When N₆TaTi₅ [No. 164] is calculated with DFT (PBEsol), the unit cell volume is 114.0 Å³, the number of atoms in the cell is 12 and the volume per atom is 9.498 Å³.
When ordered Sc₀.₅In₀.₅N [No. 156] is calculated with RPBE, the unit cell volume (4 atoms) is 62.22 Å³.
We ran PET-OMAD-S (machine-learned potential) on W3IrPtAl3 [P3] and found that its unit cell volume (Z = 3) is 357.7 Å³ and its volume per atom is 14.90 Å³.
When Ir₂Si [No. 189] is calculated with SG4, the unit cell volume is 123.9 Å³ and the number of formula units Z is 3.
We ran DFT (r2SCAN) on Ag₃Ga₄InS₈ [No. 83] and found that its unit cell volume (16 atoms) is 337.4 Å³.
We ran DFT (PBEsol) on Al₃Cu₂Pt [No. 123] and found that its unit cell volume (6 atoms) is 81.19 Å³.
When CdS₇Zn₆ [No. 160] is calculated with SevenNet-0 (machine-learned potential), the unit cell volume (hexagonal axes, Z = 3) is 883.1 Å³ and the volume per atom is 21.03 Å³.
When H₃Na₂Rb [No. 71] is calculated with DFT (r2SCAN), the unit cell volume (12 atoms) is 220.1 Å³ and the volume per atom is 18.34 Å³.
We ran DFT (r2SCAN) on Br₃CaK [No. 63] and found that its unit cell volume (Z = 4) is 645.8 Å³.
We ran revPBE on N₄Nb₂TaZr [No. 160] and found that its unit cell volume (hexagonal axes) is 270.2 Å³ and its number of atoms in the cell is 24.
We ran r2SCAN+D4 on F₆OWXe [No. 1] and found that its unit cell volume (Z = 1) is 160.4 Å³.
When ordered WS₀.₅SeTe₀.₅ [No. 156] is calculated with rev-vdW-DF2, the unit cell volume (6 atoms) is 126.6 Å³.